DFT results

Q: What does PBEsol give for Zr4Pd4In2BiSb in #82?
A: The unit cell volume is 509.9 Å³, the number of formula units Z is 2 and the volume per atom is 21.25 Å³.

Q: What does SevenNet-0 (machine-learned potential) give for Ga3Al5N7P in #156?
A: The unit cell volume (Z = 1) is 190.2 Å³.

Task: estimate the r²SCAN result for rocksalt lead polonide.
Answer: unit cell volume (Z = 4) 296.2 Å³

Q: What does vdW-DF give for LiV2O4 in #10?
A: The unit cell volume (7 atoms) is 75.27 Å³.

Q: What does MS2 give for Tl2CdZnF6 in #225?
A: The unit cell volume is 618.0 Å³ and the number of formula units Z is 4.

Q: What does LDA give for NbAl in R-3m?
A: The unit cell volume (hexagonal axes, Z = 3) is 99.85 Å³.

Q: What does HSE06 give for In8Ga23IrO48 in #1?
A: The unit cell volume (Z = 1) is 915.2 Å³.

Q: What does r2SCAN+D3(BJ)-ATM give for rutile germania?
A: The unit cell volume is 55.55 Å³ and the number of atoms in the cell is 6.

Task: estimate the MACE-MPA-0 (machine-learned potential) result for Mn2HgS3 in P3m1.
Answer: unit cell volume (12 atoms) 288.6 Å³

Task: estimate the r2SCAN+rVV10 result for Bi3SbS6 in #11.
Answer: unit cell volume (Z = 2) 519.6 Å³ and volume per atom 25.98 Å³

Q: What does r²SCAN give for In3LaAs2 in #164?
A: The unit cell volume is 149.9 Å³, the number of atoms in the cell is 6 and the volume per atom is 24.99 Å³.

Task: estimate the r²SCAN result for TaWMoCr in #216.
Answer: unit cell volume (16 atoms) 242.9 Å³

Q: What does r2SCAN+D3(BJ) give for Hf2Zr2VSe10 in #12?
A: The unit cell volume (Z = 2) is 727.1 Å³ and the volume per atom is 24.24 Å³.

Q: What does PBEsol give for CoNiSn2 in #11?
A: The unit cell volume is 127.8 Å³, the number of atoms in the cell is 8 and the volume per atom is 15.97 Å³.

Q: What does HSE06+D3 give for tetraarsenic tetrasulfide in #14?
A: The unit cell volume (Z = 4) is 739.8 Å³ and the volume per atom is 23.12 Å³.

Task: estimate the rVV10 result for ScLuTe3 in Cmc21.
Answer: unit cell volume (20 atoms) 652.2 Å³ and volume per atom 32.61 Å³

Q: What does AM05 give for B1 cerium monosulfide?
A: The unit cell volume is 175.8 Å³ and the number of formula units Z is 4.

Q: What does r²SCAN give for NiSiP2 in P3m1?
A: The unit cell volume is 66.72 Å³ and the number of atoms in the cell is 4.

Task: estimate the optB88-vdW result for HfZrTi2Se8 in #10.
Answer: unit cell volume (12 atoms) 291.5 Å³

Task: estimate the WC result for copper(I) oxide in #224.
Answer: unit cell volume (Z = 2) 76.10 Å³ and volume per atom 12.68 Å³

Task: estimate the r²SCAN result for CdSiP2 in I-42d.
Answer: unit cell volume 339.4 Å³ and number of atoms in the cell 16

Task: estimate the PBE result for Hf3ZrN4 in #44.
Answer: unit cell volume 189.4 Å³ and number of formula units Z 2

Task: estimate the PBE+U result for Mn3VTaO9 in P21.
Answer: unit cell volume 319.8 Å³ and number of formula units Z 2

Q: What does PBEsol give for Mg4Pd6SnPb in #12?
A: The unit cell volume (Z = 2) is 395.6 Å³ and the volume per atom is 16.48 Å³.